Simulation summary

At the HSE06 level, VGaO<sub>4</sub> [Fd-3m] shows an elastic stiffness c13 of 186.5 GPa, an elastic stiffness c33 of 220.5 GPa, an elastic stiffness c44 of 103.6 GPa and a Voigt-Reuss-Hill Poisson ratio ν<sub>VRH</sub> of 0.380. At the PBEsol level, Ga<sub>2</sub>Al<sub>2</sub>ScN<sub>5</sub> [R3m] shows an elastic stiffness c13 of 89.69 GPa, an elastic stiffness c33 of 375.3 GPa, an elastic stiffness c44 of 37.23 GPa, a Voigt-Reuss-Hill Poisson ratio ν<sub>VRH</sub> of 0.328, a longitudinal sound velocity v<sub>l</sub> (polycrystalline) of 7.859 km s⁻¹ and a polycrystalline shear wave velocity of 3.975 km s⁻¹. According to SOGGA, SrGeF<sub>6</sub> [R-3m] has an elastic stiffness c13 of 37.92 GPa, an elastic stiffness c33 of 141.1 GPa, an elastic stiffness c44 of 26.33 GPa, a Voigt-Reuss-Hill Poisson ratio ν<sub>VRH</sub> of 0.340, a longitudinal sound velocity v<sub>l</sub> (polycrystalline) of 4.523 km s⁻¹ and a polycrystalline shear wave velocity of 2.227 km s⁻¹. According to HSE06, AlMgIr<sub>2</sub> [P4/mmm] has an elastic stiffness c13 of 122.3 GPa, an elastic stiffness c33 of 315.4 GPa, an elastic stiffness c44 of 129.8 GPa, a Voigt-Reuss-Hill Poisson ratio ν<sub>VRH</sub> of 0.246, a longitudinal sound velocity v<sub>l</sub> (polycrystalline) of 5.276 km s⁻¹ and a polycrystalline shear wave velocity of 3.064 km s⁻¹. At the HSE06 level, SnRbAs [P3m1] shows an elastic stiffness c13 of 14.74 GPa, an elastic stiffness c33 of 43.52 GPa, an elastic stiffness c44 of 12.67 GPa, a Voigt-Reuss-Hill Poisson ratio ν<sub>VRH</sub> of 0.261, a longitudinal sound velocity v<sub>l</sub> (polycrystalline) of 3.240 km s⁻¹ and a polycrystalline shear wave velocity of 1.841 km s⁻¹. At the rev-vdW-DF2 level, AlGeTe [R-3m] shows an elastic stiffness c13 of 10.42 GPa, an elastic stiffness c33 of 38.64 GPa, an elastic stiffness c44 of 11.34 GPa and a Voigt-Reuss-Hill Poisson ratio ν<sub>VRH</sub> of 0.233. At the HSE12s level, Co<sub>2</sub>RuNb [P4/mmm] shows an elastic stiffness c13 of 189.1 GPa, an elastic stiffness c33 of 402.6 GPa, an elastic stiffness c44 of 179.6 GPa, a Voigt-Reuss-Hill Poisson ratio ν<sub>VRH</sub> of 0.273, a longitudinal sound velocity v<sub>l</sub> (polycrystalline) of 6.692 km s⁻¹ and a polycrystalline shear wave velocity of 3.742 km s⁻¹. According to PBEsol+SOC, HgNa<sub>2</sub>K<sub>2</sub>As<sub>2</sub> [R-3m] has an elastic stiffness c13 of 10.53 GPa, an elastic stiffness c33 of 44.77 GPa, an elastic stiffness c44 of 2.10 GPa, a Voigt-Reuss-Hill Poisson ratio ν<sub>VRH</sub> of 0.362, a longitudinal sound velocity v<sub>l</sub> (polycrystalline) of 2.735 km s⁻¹ and a polycrystalline shear wave velocity of 1.274 km s⁻¹.